Calculated properties

Compound	Symmetry	Theory	Remark	Magnetic moment per formula unit [μB]
tetragonal La2Fe2O3S2	No. 139	r²SCAN	doubtful: two programs disagree under PBEsol; other calculations of this phase find no net moment	8.00
Y6MoO12	R-3	r2SCAN+rVV10	-	0.00
LiNi2Ga	Fm-3m	r²SCAN	-	0.35
VO2(B)	C2/m	revPBE	-	1.00
Li2ZrTl	Fm-3m	r²SCAN	-	0.00
triclinic Ge15TaTe8Se8	No. 1	r²SCAN	-	0.00
monoclinic Co3Pt8	No. 12	optB88-vdW	-	7.99
Lu2TiNbO7	Cmcm	EV93	another spin order may be lower	1.00
monoclinic cesium ditungstate	No. 14	r²SCAN	-	0.00
C14 NbCo2	P63/mmc	PBEsol	-	0.69
orthorhombic ScTa3N6	No. 73	r²SCAN	-	0.00
tetragonal Mg2Pt3AlGe3	No. 119	r²SCAN	-	0.00
hexagonal Gd2Sn	No. 194	r²SCAN	-	16.0
SrPdMnSiGe	C2	HISS	another spin order may be lower	4.36
tetragonal TiCu	No. 129	PBEsol	-	0.00
trigonal Na3Ba2SrTi3Ta3O18	No. 156	r2SCAN+rVV10	-	0.00